DFT results

[OFR2] tetragonal C₂Ce: volume of the unit cell = 87.42 Å³, number of formula units Z = 2, volume per atom = 14.57 Å³
[PBE+U] EuFe₆Ga₂Ge₄ in P6/mmm, no. 191: volume of the unit cell = 186.3 Å³, number of atoms in the cell = 13, volume per atom = 14.33 Å³
[LDA] MgO₂Zn in P3m1, no. 156: cell volume = 45.40 Å³, number of formula units Z = 1, volume per atom = 11.35 Å³
[MACE-MPA-0 (machine-learned potential)] Nb₁₁Ta in Immm, no. 71 (remark: doubtful: it relaxed to a cell whose proportions differ from the given one's by over 8%): unit-cell volume (Z = 2) = 438.5 Å³, volume per atom = 18.27 Å³
[PBEsol] LiSr2AsO in P4/mmm: volume of the unit cell (5 atoms) = 103.5 Å³
[MACE-MPA-0 (machine-learned potential)] Ir4GeSi3 in Pm: unit cell volume (8 atoms) = 118.3 Å³
[r²SCAN] Ca4NiCo2O9 in P1: unit cell volume = 182.6 Å³, number of formula units Z = 1
[r²SCAN] LaTiNi2Ge2 in P-3m1: unit-cell volume (6 atoms) = 103.9 Å³
[PBEsol] rutile GeO₂: conventional cell volume (Z = 2) = 56.55 Å³
[PBEsol] GaSb in P4₂/mnm, no. 136: unit cell volume (Z = 4) = 240.7 Å³
[r²SCAN] Li₃MgO₅Sb in P1̄, no. 2: cell volume (Z = 2) = 188.0 Å³
[HSE06] BiInNb₂O₈ in I4̄, no. 82: conventional cell volume (Z = 2) = 297.2 Å³
[PBEsol] Y3Si2N3O4 in I-4m2: volume of the conventional unit cell = 248.8 Å³, number of atoms in the cell = 24
[MACE-MPA-0+D3(BJ) (machine-learned potential)] ClISb₂Se₂ in C2/m, no. 12: cell volume = 721.9 Å³, number of atoms in the cell = 24, volume per atom = 30.08 Å³
[r²SCAN] BeHgS₂ in R3m, no. 160: volume of the conventional unit cell (hexagonal axes) = 235.6 Å³, number of formula units Z = 3
[vdW-DF2] orthorhombic BaI2 in Pnma: cell volume (12 atoms) = 556.2 Å³, volume per atom = 46.35 Å³
[PBE] GaN in P6̄m2, no. 187: volume of the conventional unit cell (Z = 1) = 20.64 Å³
[r²SCAN] Fe in Fm3̄m, no. 225 (remark: doubtful): unit cell volume = 48.71 Å³, number of atoms in the cell = 4, volume per atom = 12.18 Å³
[LDA] Au₂InSc in Fm3̄m, no. 225: volume of the conventional unit cell (Z = 4) = 288.8 Å³, volume per atom = 18.05 Å³
[r²SCAN] CuNbO3 in C2/m: cell volume V (40 atoms) = 550.4 Å³, volume per atom = 13.76 Å³
[r²SCAN] LuSc3In2N6 in P3m1: volume of the conventional unit cell = 146.4 Å³, number of atoms in the cell = 12, volume per atom = 12.20 Å³
[PET-OMat-S (machine-learned potential)] As₄GaIn₄Sb in Imm2, no. 44: unit cell volume (20 atoms) = 593.6 Å³
[r²SCAN] Mn₃Ni in P4̄m2, no. 115: cell volume (Z = 1) = 52.16 Å³
[r²SCAN] ZrB12 in Fm-3m: unit cell volume (52 atoms) = 404.0 Å³
[PBEsol] HgTe in F-43m: unit cell volume (Z = 4) = 275.9 Å³
[r2SCAN+U+rVV10] CoO₄V in Cmcm, no. 63: volume of the conventional unit cell = 251.8 Å³, number of formula units Z = 4
[r²SCAN] nine-layer rhombohedral BaO₃Ru: conventional cell volume (hexagonal axes, 45 atoms) = 618.6 Å³, volume per atom = 13.75 Å³
[MACE-MPA-0 (machine-learned potential)] ordered Ga₀.₇₅Al₀.₂₅P in Cm, no. 8: unit cell volume = 333.9 Å³, number of atoms in the cell = 16
[r²SCAN] N₄Re₂Sr in Cmm2, no. 35: unit cell volume = 356.2 Å³, number of atoms in the cell = 28
[PBEsol] Au3AsS4 in Pmn21: cell volume (Z = 2) = 381.6 Å³, volume per atom = 23.85 Å³
[PBEsol] tetragonal NbO₃Sr: volume of the conventional unit cell (Z = 4) = 257.9 Å³
[r²SCAN] Ga₂Se₃ in Pbcn, no. 60: volume of the conventional unit cell = 420.8 Å³, number of formula units Z = 4